Crystal, Space group, System, Theory, Remark, Result
stillwellite-type NdSiBO5, "P3_1, No. 144", -, r2SCAN, -, lattice thermal conductivity in its best direction at 300 K by the Boltzmann equation in r2SCAN 6.12 W/(m K)
LiVCl4, P2/c, temperature: 300, r2SCAN+rVV10, without scattering by spins, lattice thermal conductivity in its best direction at 300 K by the Boltzmann equation in r2SCAN 4.33 W/(m K); mean lattice thermal conductivity with one isotope of each element at 300 K by the Boltzmann equation in r2SCAN 2.66 W/(m K); lattice thermal conductivity along a at 300 K by the Boltzmann equation in r2SCAN 1.30 W/(m K); lattice thermal conductivity along b at 300 K by the Boltzmann equation in r2SCAN 2.69 W/(m K); lattice thermal conductivity along c at 300 K by the Boltzmann equation in r2SCAN 4.33 W/(m K)